Computed values

With r2SCAN+U, we obtain for trigonal Ag2FeScO4 (P-3m1, No. 164) (evaluated at temperature T = 300 K) a lattice thermal conductivity within one 100 nm grain (a) of 11 W/(m K), a lattice thermal conductivity within one 100 nm grain (b) of 11 W/(m K) and a lattice thermal conductivity within one 100 nm grain (c) of 12 W/(m K).